DFT results

At the r2SCAN level, BaInO3 [Pm-3m] shows a magnetic moment per formula unit of 1.0 μB.